First-principles data

Within DFT (r2SCAN), Sr2Ni6Sn (C2/m) is found to have a unit cell volume (Z = 2) of 301.8 Å³.

Within DFT (r2SCAN), Ba3Au4Cu2 (C2/m) is found to have a unit cell volume (18 atoms) of 488.9 Å³.

Within rSCAN, tausonite (strontium titanate) is found to have a unit cell volume of 59.66 Å³ and a number of formula units Z of 1.

Within MACE-MPA-0 (machine-learned potential), hexagonal cadmium telluride is found to have a unit cell volume of 147.4 Å³, a number of formula units Z of 2 and a volume per atom of 36.86 Å³.